Simulation summary

crystal & symmetry & system & method & longest distance from Hf to its first shell of neighbours [Å] & mean transverse strain [%] \\
\hline
HfTiVSe6 & Cm & +1.5% uniaxial strain along [010] & r²SCAN+D3(BJ) & 2.659 & -0.405 \\